Simulation summary

At the DFT-r2SCAN level, La2MnNiSi4 (Amm2) (remark: metallic, and in good metals electrons carry most of the heat) shows a bulk over shear modulus of 1.58, a longitudinal sound speed of 5.76 km/s, a transverse sound speed of 3.37 km/s, a mean sound speed of 3.74 km/s, a Debye temperature of 419 K and a minimum lattice thermal conductivity of 0.98 W/(m K).
At the DFT-r2SCAN level, orthorhombic LaY2Mg3Pt3 (No. 38) (remark: metallic, and in good metals electrons carry most of the heat) shows a bulk over shear modulus of 3.11, a longitudinal sound speed of 3.85 km/s, a transverse sound speed of 1.82 km/s, a mean sound speed of 2.05 km/s, a Debye temperature of 218 K and a minimum lattice thermal conductivity of 0.53 W/(m K).